mTASK gives VCu [P4/mmm, tetragonal] a calculated electronic band gap of 0.00 eV.

r2SCAN gives wurtzite zinc sulphide [P6_3mc, hexagonal] an absolute value of the nuclear quadrupole coupling constant of sulfur of 0.497 MHz and a highest S NQR frequency of 0.249 MHz.